Simulation summary

At the r²SCAN+rVV10 level, PdGeS (Pmn21) shows a cell volume V (6 atoms) of 105.1 Å³. At the DFT-PBE level, tetragonal Ru2PtCuAl2 (P4/mmm, #123) shows a unit cell volume (6 atoms) of 82.30 Å³. According to MACE-MPA-0 (machine-learned potential), hexagonal Mn3N (P-6m2, #187) has a unit cell volume of 39.61 Å³ and a number of atoms in the cell of 4. At the DFT-PBEsol level, monoclinic RhPt2Al4 (C2/m, #12) shows a volume of the unit cell of 210.1 Å³ and a number of atoms in the cell of 14. At the DFT-PBEsol level, Cu2SiSe3 (P21/c) shows a conventional cell volume (24 atoms) of 481.9 Å³. According to PBEsol+D3, tetragonal Rb2SCl4IBr (I4mm, #107) has a cell volume V (18 atoms) of 509.1 Å³. According to DFT (r2SCAN), hexagonal scandium phosphide (P63/mmc, #194) has a volume of the conventional unit cell of 77.94 Å³ and a number of formula units Z of 2. According to r²SCAN+rVV10, triclinic C15H8OCl4 (P1, #1) has a cell volume (28 atoms) of 332.4 Å³. At the hybrid DFT (HSE06) level, tetragonal Hg2PtF6 (I4/mmm, #139) shows a unit cell volume (18 atoms) of 436.1 Å³ and a volume per atom of 24.23 Å³. According to r²SCAN+U+rVV10, orthorhombic thallium metavanadate (Pbcm, #57) has a unit cell volume of 322.4 Å³ and a number of atoms in the cell of 20. At the HSE06+D3(BJ) level, ZrWS4 (P-6m2) shows a cell volume of 111.2 Å³ and a number of atoms in the cell of 6. At the HISS level, tetragonal LuCoSi (P4/nmm, #129) shows a conventional cell volume (6 atoms) of 97.63 Å³. According to PET-MAD-S 1.6 (machine-learned potential), orthorhombic Hf2Pt3 (Cmcm, #63) has a cell volume V of 351.5 Å³, a number of formula units Z of 4 and a volume per atom of 17.58 Å³. At the DFT (r2SCAN) level, berthierite (FeSb2S4) shows a cell volume (Z = 4) of 570.1 Å³. According to DFT-PBEsol, CaSe2 (Cmcm) has a cell volume V (12 atoms) of 309.0 Å³ and a volume per atom of 25.75 Å³. At the DFT-PBEsol level, tetragonal Sr3Sc2O5Te (P4/mmm, #123) shows a volume of the conventional unit cell of 187.2 Å³ and a number of atoms in the cell of 11. According to r²SCAN+D3(BJ), tetragonal InBN2 (P-4m2, #115) has a unit cell volume of 39.78 Å³, a number of formula units Z of 1 and a volume per atom of 9.944 Å³. At the DFT (r2SCAN) level, BaNiS2 (I212121) shows a unit cell volume (Z = 4) of 370.7 Å³. According to HSE06+D3, rhombohedral DySbTe3 (R3m, #160) has a unit cell volume (hexagonal axes) of 463.1 Å³ and a number of atoms in the cell of 15. According to PET-OMat-S (machine-learned potential), tetragonal Sc2SbTe (P4/mmm, #123) has a cell volume V (4 atoms) of 102.1 Å³. At the DFT (LDA) level, hexagonal InGa2P3 (P63mc, #186) shows a volume of the unit cell (12 atoms) of 258.3 Å³. According to DFT (r2SCAN), monoclinic Mg2Zn3S4O (C2, #5) has a unit cell volume (20 atoms) of 370.6 Å³. At the DFT (r2SCAN) level, orthorhombic MgGa2 (Pbam, #55) shows a cell volume (Z = 8) of 443.5 Å³ and a volume per atom of 18.48 Å³. At the hybrid DFT (HSE06) level, orthorhombic barium titanate (Amm2, #38) shows a unit cell volume of 129.4 Å³ and a number of formula units Z of 2. According to DFT (r2SCAN), trigonal SnGe4C (P3m1, #156) has a unit cell volume (6 atoms) of 126.7 Å³. At the DFT (r2SCAN) level, monoclinic Sn2CSi (P21/m, #11) shows a conventional cell volume (Z = 2) of 170.4 Å³. At the revPBE level, ZnAl2O4 spinel (Fd-3m) shows a volume of the unit cell (Z = 8) of 555.8 Å³ and a volume per atom of 9.926 Å³. According to LAK, orthorhombic Pd2Al (Pnma, #62) has a unit cell volume of 181.8 Å³, a number of atoms in the cell of 12 and a volume per atom of 15.15 Å³. At the r²SCAN+rVV10 level, CaBiGe(OH)Se3 (C2/m) shows a unit-cell volume (Z = 12) of 2075 Å³ and a volume per atom of 21.61 Å³. According to DFT-PBEsol, monoclinic Ca2AuCu3 (Cm, #8) has a unit cell volume of 224.1 Å³ and a number of atoms in the cell of 12. At the DFT (r2SCAN) level, Ba2Ca4Co6I3 (P-6m2) shows a unit cell volume (15 atoms) of 389.7 Å³ and a volume per atom of 25.98 Å³. At the r²SCAN+D4 level, rhombohedral La2GeCl2 (R-3m, #166) shows a cell volume V (hexagonal axes) of 467.7 Å³ and a number of formula units Z of 3.